DFT results

DFT-PBEsol run on Ni₂Np in R3̄m, +1% uniaxial strain along [0001] (remark: doubtful: the result may have an error that comes from the set-up or the analysis) finished: maximum site-projected spin moment = 2.982 μB
DFT-PBEsol run on (010) MnAg₃F₇ surface in Cm, 7.1 Å film finished: maximum site-projected spin moment = 2.472 μB
DFT (LDA) run on GaCrSe₃ in Cmc2₁, atomically thin sheet, 2 layers finished: maximum site-projected spin moment = 3.315 μB
hybrid DFT (HSE06) run on NbMnSr₂O₆ in I4/m finished: maximum site-projected spin moment = 3.708 μB
DFT-PBEsol run on Ho₂CN₂O₂ in P3̄m1 finished: maximum site-projected spin moment = 3.841 μB
TPSS run on orthorhombic perovskite TiFeO₃ (remark: not the ground state) finished: maximum site-projected spin moment = 3.577 μB [measured: TiFeO3 (R-3): ordered moment 4 μB (for Fe, approximate, neutron diffraction)]
r²SCAN+rVV10 run on CaMnBr5Cl in P1 finished: maximum site-projected spin moment = 3.179 μB
rev-vdW-DF2 run on VFeAg₂S₄ in Amm2, on the lattice of Ag2FeSnS4 finished: maximum site-projected spin moment = 3.103 μB